Computed values

formula, symmetry, method, result
TlCoO2, "R-3m, no. 166", r2SCAN+U, "cell volume V (hexagonal axes, Z = 3) 144.4 Å³"
RaAuSeF, "P4/nmm, no. 129", DFT (r2SCAN), cell volume V (Z = 2) 188.0 Å³
Cu2ZnSnSe4, I-42m, r2SCAN+D4, conventional cell volume (Z = 2) 365.1 Å³
half-Heusler TiNiSi, -, SevenNet-0+D3(BJ) (machine-learned potential), volume of the unit cell (12 atoms) 167.6 Å³